First-principles data

When intermetallic Tb5Pd2In4 in Pbam is calculated with r2SCAN, the field gradient Vzz (Pd) is 13.5 ×10²¹ V/m², the field gradient's asymmetry (Pd) is 0.42, the quadrupole coupling size (Pd) is 215 MHz and the highest NQR line (Pd) is 62.3 MHz.